{"compound": "orthorhombic ordered Sn₀.₂₅Si₀.₇₅O₂", "space_group": "Cmmm, No. 65", "method": "PBE", "unit cell volume (24 atoms) [Å³]": 218.6}
{"compound": "Ge2ZrSiO6", "space_group": "P4/mmm", "method": "SevenNet-l3i5 (machine-learned potential)", "conventional cell volume (10 atoms) [Å³]": 121.2, "volume per atom [Å³]": 12.12}
{"compound": "rhombohedral F₆FeGe", "space_group": "R3̄, No. 148", "method": "PBEsol", "cell volume V (hexagonal axes) [Å³]": 298.6, "number of atoms in the cell": 24}
{"compound": "orthorhombic thallium mercury chloride (Tl₂HgCl₂)", "space_group": "Cmcm, No. 63", "method": "r2SCAN+rVV10", "unit cell volume (Z = 4) [Å³]": 567.8}
{"compound": "W3TaSi8", "space_group": "P4/mmm", "method": "r²SCAN", "unit cell volume (12 atoms) [Å³]": 164.0}
{"compound": "cubic nickel (Ni)", "space_group": "Pm3̄n, No. 223", "method": "r2SCAN+rVV10", "unit cell volume [Å³]": 85.05, "number of atoms in the cell": 8, "volume per atom [Å³]": 10.63}
{"compound": "Ti10Ge5N18", "space_group": "Cm", "method": "r²SCAN", "unit-cell volume (Z = 2) [Å³]": 705.5, "volume per atom [Å³]": 10.69}
{"compound": "rhombohedral cesium tribromogermanate", "space_group": "R3m, No. 160", "method": "PET-OMat-S (machine-learned potential)", "unit cell volume (hexagonal axes) [Å³]": 578.7, "number of atoms in the cell": 15}
{"compound": "tetragonal Ti-Pd-Bi compound TiPd₆Bi", "space_group": "P4/mmm, No. 123", "method": "r²SCAN", "cell volume V (8 atoms) [Å³]": 128.0, "volume per atom [Å³]": 16.00}
{"compound": "tetragonal cadmium mercury selenide (CdHgSe₂)", "space_group": "P4̄m2, No. 115", "method": "PET-OMat-S (machine-learned potential)", "unit cell volume [Å³]": 121.5, "number of formula units Z": 1}
{"compound": "rhombohedral silver scandium sulfide (AgScS₂)", "space_group": "R3m, No. 160", "method": "HSE06+D3", "unit cell volume (hexagonal axes) [Å³]": 239.8, "number of formula units Z": 3}
{"compound": "Pb7ZnTi8O24", "space_group": "Pm-3m", "method": "HSE06", "volume of the conventional unit cell (40 atoms) [Å³]": 476.8}
{"compound": "Hf2In5", "space_group": "P4/mbm", "method": "MACE-MPA-0 (machine-learned potential)", "conventional cell volume (Z = 2) [Å³]": 331.1, "volume per atom [Å³]": 23.65}
{"compound": "orthorhombic hafnium cobalt phosphide (HfCoP)", "space_group": "Pnma, No. 62", "method": "r²SCAN", "cell volume [Å³]": 160.7, "number of formula units Z": 4}
{"compound": "trigonal Al₆As₄PSb", "space_group": "P3m1, No. 156", "method": "HSE06", "unit cell volume [Å³]": 282.1, "number of formula units Z": 1}
{"compound": "Ru2FeSn", "space_group": "Fm-3m", "method": "AM05", "cell volume V [Å³]": 230.7, "number of formula units Z": 4, "volume per atom [Å³]": 14.42}
{"compound": "monoclinic strontium lanthanum yttrium fluoride (SrLaYF₈)", "space_group": "C2, No. 5", "method": "PBEsol", "unit-cell volume (Z = 2) [Å³]": 307.2, "volume per atom [Å³]": 13.96}
{"compound": "orthorhombic ordered ScTe₀.₇₅Se₀.₂₅", "space_group": "Cmmm, No. 65", "method": "r²SCAN", "volume of the conventional unit cell [Å³]": 387.8, "number of atoms in the cell": 16}
{"compound": "monoclinic potassium cadmium palladium chloride (KCdPdCl₆)", "space_group": "C2, No. 5", "method": "r2SCAN+rVV10", "volume of the unit cell (Z = 2) [Å³]": 494.5}
{"compound": "monoclinic sodium tantalum nitride (NaTaN₂)", "space_group": "P2/c, No. 13", "method": "r²SCAN", "cell volume V (Z = 2) [Å³]": 95.52, "volume per atom [Å³]": 11.94}
{"compound": "monoclinic cesium rubidium yttrium bromide (CsRb₂YBr₆)", "space_group": "P2₁/c, No. 14", "method": "r2SCAN+rVV10", "unit-cell volume (20 atoms) [Å³]": 784.6}
{"compound": "orthorhombic Cr-Ag compound CrAg₅", "space_group": "Cmmm, No. 65", "method": "PBEsol", "remark": "doubtful: it relaxed to a cell whose proportions differ from the given one's by over 8%", "cell volume V [Å³]": 197.5, "number of atoms in the cell": 12}
{"compound": "hexagonal potassium barium antimonide (KBaSb)", "space_group": "P6₃/mmc, No. 194", "method": "PBEsol", "cell volume (6 atoms) [Å³]": 224.7}
{"compound": "cubic francium thallium aluminum fluoride (Fr₂TlAlF₆)", "space_group": "Fm3̄m, No. 225", "method": "PET-MAD-S 1.6 (machine-learned potential)", "unit-cell volume (40 atoms) [Å³]": 775.5, "volume per atom [Å³]": 19.39}